When Ag8B3C [Pm-3m] is calculated with PET-OMAD-S (machine-learned potential), the volume of the conventional unit cell (12 atoms) is 168.7 Å³. When TaNSe [P2₁/c] is calculated with PET-MAD-S 1.6 (machine-learned potential), the volume of the conventional unit cell is 176.5 Å³, the number of atoms in the cell is 12 and the volume per atom is 14.71 Å³. When InScS3 [P63/mmc] is calculated with MACE-MPA-0 (machine-learned potential), the volume of the conventional unit cell is 234.5 Å³ and the number of formula units Z is 2. When YRuAl [Pnma] is calculated with r2SCAN+rVV10, the volume of the conventional unit cell is 225.1 Å³, the number of formula units Z is 4 and the volume per atom is 18.76 Å³. When Ba₂AuAsF₂ [P6₃/mmc] is calculated with HSE06, the volume of the conventional unit cell is 287.3 Å³, the number of formula units Z is 2 and the volume per atom is 23.94 Å³. When TlBSe2 [C2/m] is calculated with PBE, the volume of the conventional unit cell is 413.0 Å³, the number of formula units Z is 4 and the volume per atom is 25.81 Å³. When Sc₃GeC [Pm-3m] is calculated with HSE06, the volume of the conventional unit cell (Z = 1) is 86.77 Å³. We ran SevenNet-l3i5 (machine-learned potential) on BaMn₂As₂O [P4/mmm] and found that its volume of the conventional unit cell (Z = 1) is 121.0 Å³. We ran r2SCAN+rVV10 on InPuSn₂Br₈ [P2/m] and found that its volume of the conventional unit cell is 428.5 Å³ and its number of atoms in the cell is 12. When RuSiAsP [Pnma] is calculated with r²SCAN, the volume of the conventional unit cell is 263.2 Å³, the number of atoms in the cell is 16 and the volume per atom is 16.45 Å³. When Ti2CuH3 [I4/mmm] is calculated with r²SCAN, the volume of the conventional unit cell is 106.3 Å³ and the number of formula units Z is 2. When Au₂AlRhO₄ [P-3m1] is calculated with r²SCAN, the volume of the conventional unit cell is 95.36 Å³ and the number of atoms in the cell is 8.